Simulation summary

r2SCAN meta-GGA run on Ca3Pd4Al4 in Immm, #71 finished: 4d orbital population per Pd atom (occupied states) = 9.5, Pd 4d-band center vs. EF (occupied states) = -3.34 eV, 3p orbital population per Al atom (occupied states) = 2.4, Al 3p-band center vs. EF (occupied states) = -2.72 eV
r2SCAN meta-GGA run on Mg4Zn3Ga4 in P2/m finished: 3d orbital population per Zn atom (occupied states) = 10, Zn 3d-band center vs. EF (occupied states) = -7.87 eV, 4s orbital population per Ga atom (occupied states) = 1.4, Ga 4s-band center vs. EF (occupied states) = -6.71 eV, 4p orbital population per Ga atom (occupied states) = 3.1, Ga 4p-band center vs. EF (occupied states) = -3.45 eV
r2SCAN meta-GGA run on Ba4Nb4O11 in P4/mmm, #123 finished: 5p orbital population per Ba atom (occupied states) = 5.9, Ba 5p-band center vs. EF (occupied states) = -13.87 eV, 4d orbital population per Nb atom (occupied states) = 3.1, Nb 4d-band center vs. EF (occupied states) = -4.54 eV, 2p orbital population per O atom (occupied states) = 5.0, O 2p-band center vs. EF (occupied states) = -5.70 eV
r2SCAN meta-GGA run on LaSc2Ni9 in R-3m, #166 finished: 5d orbital population per La atom (occupied states) = 2.7, La 5d-band center vs. EF (occupied states) = -2.92 eV, 4f orbital population per La atom (occupied states) = 0.3, La 4f-band center vs. EF (occupied states) = -1.91 eV, 3d orbital population per Sc atom (occupied states) = 1.9, Sc 3d-band center vs. EF (occupied states) = -2.39 eV
r2SCAN+U run on FeTi3(PO4)6 in R3, #146 finished: 3d orbital population per Fe atom (occupied states) = 5.6, Fe 3d-band center vs. VBM (occupied states) = -5.43 eV, 3d orbital population per Ti atom (occupied states) = 1.9, Ti 3d-band center vs. VBM (occupied states) = -3.95 eV, 3p orbital population per P atom (occupied states) = 1.0, P 3p-band center vs. VBM (occupied states) = -5.04 eV
r2SCAN meta-GGA run on SrAgIn11 in C2/m, #12 finished: 4d orbital population per Ag atom (occupied states) = 9.8, Ag 4d-band center vs. EF (occupied states) = -5.41 eV, 5s orbital population per In atom (occupied states) = 1.3, In 5s-band center vs. EF (occupied states) = -4.93 eV, 5p orbital population per In atom (occupied states) = 1.9, In 5p-band center vs. EF (occupied states) = -3.41 eV
r2SCAN meta-GGA run on MnPd3Al4 in P4/mmm, #123 finished: 3d orbital population per Mn atom (occupied states) = 5.8, Mn 3d-band center vs. EF (occupied states) = -2.57 eV, 4d orbital population per Pd atom (occupied states) = 9.4, Pd 4d-band center vs. EF (occupied states) = -4.18 eV, 3p orbital population per Al atom (occupied states) = 2.3, Al 3p-band center vs. EF (occupied states) = -4.19 eV
r2SCAN meta-GGA run on Y5NS5 in C2/m finished: 4d orbital population per Y atom (occupied states) = 1.7, Y 4d-band center vs. EF (occupied states) = -3.89 eV, 2p orbital population per N atom (occupied states) = 4.2, N 2p-band center vs. EF (occupied states) = -3.68 eV, 3p orbital population per S atom (occupied states) = 4.7, S 3p-band center vs. EF (occupied states) = -4.59 eV
r2SCAN meta-GGA run on Cu3Cr4Te8 in Imm2 finished: 3d orbital population per Cu atom (occupied states) = 9.8, Cu 3d-band center vs. EF (occupied states) = -2.70 eV, 3d orbital population per Cr atom (occupied states) = 4.9, Cr 3d-band center vs. EF (occupied states) = -2.24 eV, 5s orbital population per Te atom (occupied states) = 1.8, Te 5s-band center vs. EF (occupied states) = -11.43 eV
r2SCAN meta-GGA run on NbRh2Pd in P4/mmm finished: 4d orbital population per Nb atom (occupied states) = 4.0, Nb 4d-band center vs. EF (occupied states) = -3.32 eV, 4d orbital population per Rh atom (occupied states) = 8.2, Rh 4d-band center vs. EF (occupied states) = -2.87 eV, 4d orbital population per Pd atom (occupied states) = 9.1, Pd 4d-band center vs. EF (occupied states) = -3.80 eV
r2SCAN+rVV10 run on Ag5InCl12 in P-1, #2 finished: 4d orbital population per Ag atom (occupied states) = 9.6, Ag 4d-band center vs. VBM (occupied states) = -3.10 eV, 5s orbital population per In atom (occupied states) = 0.8, In 5s-band center vs. VBM (occupied states) = -7.24 eV, 5p orbital population per In atom (occupied states) = 1.4, 3p orbital population per Cl atom (occupied states) = 5.4
r2SCAN meta-GGA run on Ba4Sc3UO12 in Im-3m, #229 finished: 5p orbital population per Ba atom (occupied states) = 5.9, Ba 5p-band center vs. EF (occupied states) = -10.89 eV, 3d orbital population per Sc atom (occupied states) = 1.2, Sc 3d-band center vs. EF (occupied states) = -2.09 eV, 6d orbital population per U atom (occupied states) = 1.9, U 6d-band center vs. EF (occupied states) = -3.82 eV
r2SCAN+rVV10 run on BaMgMnTe3 in Cmcm, #63 finished: 5p orbital population per Ba atom (occupied states) = 6.0, Ba 5p-band center vs. VBM (occupied states) = -13.18 eV, 3d orbital population per Mn atom (occupied states) = 5.5, Mn 3d-band center vs. VBM (occupied states) = -2.86 eV, 5s orbital population per Te atom (occupied states) = 1.9, Te 5s-band center vs. VBM (occupied states) = -10.38 eV
r2SCAN meta-GGA run on ScVC2 in P63/mmc, #194 finished: 3d orbital population per Sc atom (occupied states) = 1.9, Sc 3d-band center vs. EF (occupied states) = -3.17 eV, 3d orbital population per V atom (occupied states) = 3.8, V 3d-band center vs. EF (occupied states) = -3.16 eV, 2p orbital population per C atom (occupied states) = 3.3, C 2p-band center vs. EF (occupied states) = -4.80 eV
r2SCAN meta-GGA run on BaMgPdAg in R3m, #160 finished: 5p orbital population per Ba atom (occupied states) = 6.0, Ba 5p-band center vs. EF (occupied states) = -13.98 eV, 4d orbital population per Pd atom (occupied states) = 9.7, Pd 4d-band center vs. EF (occupied states) = -2.61 eV, 4d orbital population per Ag atom (occupied states) = 9.9, Ag 4d-band center vs. EF (occupied states) = -5.13 eV
r2SCAN meta-GGA run on VNi3Ga2 in P4/mmm, #123 finished: 4p orbital population per Ga atom (occupied states) = 2.5, Ga 4p-band center vs. EF (occupied states) = -4.74 eV